Simulation summary

PET-OMat-S+D3(BJ) (machine-learned potential) run on In2Ga3P5 (R3m) finished: unit cell volume (hexagonal axes, 30 atoms) = 669.0 Å³
r²SCAN run on Ba2Ca3Fe2H13 (R3m, #160) finished: volume of the unit cell (hexagonal axes, 60 atoms) = 769.8 Å³
PET-OMat-S (machine-learned potential) run on Ta2NbCN2 (Amm2, #38) finished: unit cell volume (12 atoms) = 141.3 Å³
PBEsol run on BeSrCaFeO6 (F-43m) finished: cell volume (40 atoms) = 488.9 Å³
PBEsol run on Au2Mo2O7 (P-1, #2) finished: cell volume V = 332.7 Å³, number of atoms in the cell = 22
HSE06 run on CaPb4S5 (I4/m, #87) finished: unit-cell volume (Z = 2) = 520.2 Å³, volume per atom = 26.01 Å³
revPBE+D3 run on CsLu7S11 (Cmce, #64) finished: unit cell volume = 3707 Å³, number of atoms in the cell = 152
r2SCAN+rVV10 run on Bi2IrVTe6 (C2/m, #12) finished: cell volume V (Z = 4) = 1142 Å³
HSE06 run on LuTiNO2 (I212121) finished: cell volume V = 223.8 Å³, number of formula units Z = 4
EAM (force field) run on NiCu3Al6 (P3m1, #156) finished: cell volume = 159.1 Å³, number of formula units Z = 1
MACE-MPA-0 (machine-learned potential) run on LiMg7 (P-6m2, #187) finished: cell volume (8 atoms) = 179.5 Å³, volume per atom = 22.44 Å³
MACE-MPA-0 (machine-learned potential) run on InVCSn (P3m1, #156) finished: conventional cell volume = 78.89 Å³, number of formula units Z = 1
HSE06 run on Al2BNAs2 (Cm, #8) finished: conventional cell volume (12 atoms) = 181.2 Å³, volume per atom = 15.10 Å³
r2SCAN+rVV10 run on gamma′-GaSe (R-3m) finished: volume of the conventional unit cell (hexagonal axes, 12 atoms) = 295.2 Å³
LDA run on LaPt4Pd (F-43m, #216) finished: conventional cell volume = 416.8 Å³, number of formula units Z = 4
r2SCAN+rVV10 run on dizinc titanate (R-3, #148) finished: unit cell volume (hexagonal axes, 126 atoms) = 1721 Å³
r2SCAN-L run on Y2OH4 (R-3m, #166) finished: cell volume V (hexagonal axes, 21 atoms) = 203.4 Å³, volume per atom = 9.685 Å³
PBE+D3(BJ) run on TiPtS4 (P2/m, #10) finished: cell volume V (Z = 1) = 109.0 Å³, volume per atom = 18.17 Å³
PBEsol run on Mg2MnSe3 (Imm2, #44) finished: unit cell volume = 306.1 Å³, number of atoms in the cell = 12
r2SCAN+rVV10 run on Tl3TmF6 (P2_1/c, #14) finished: cell volume (20 atoms) = 389.8 Å³, volume per atom = 19.49 Å³
SevenNet-0 (machine-learned potential) run on tavorite FeSO4F (C2/c, #15) (remark: not the ground state) finished: conventional cell volume (28 atoms) = 348.8 Å³
r²SCAN run on CdSe (P63/mmc) finished: unit cell volume = 109.7 Å³, number of atoms in the cell = 4, volume per atom = 27.42 Å³
r2SCAN+rVV10 run on perovskite-type LuRh3B finished: unit cell volume = 70.35 Å³, number of formula units Z = 1
LDA run on In2PbGeTe2 (Cm) finished: unit cell volume (Z = 2) = 397.7 Å³, volume per atom = 33.14 Å³